First-principles data

We ran r2SCAN meta-GGA on K3Mg2SbO6 (space group C2/m, no. 12) and found that its volume of the unit cell (24 atoms) is 312.5 Å³ and its volume per atom is 13.02 Å³.